DFT results

At the r²SCAN+U level, cubic Pa3PuO8 [Pm-3m, no. 221] shows an absolute local spin moment on Pa including SOC of 0.06 μB, an absolute local spin moment on Pu including SOC of 4.23 μB and a net spin magnetisation including spin-orbit coupling of 5.01 μB per formula unit.